[r²SCAN] BaSrPb2O6 (Fm-3m), (211) surface (remark: perhaps lowered by a distortion): surface energy = 0.9 J/m2
[r²SCAN] monoclinic Hf3TiV8 (31-1) (Cm, no. 8): surface energy = 2.0 J/m2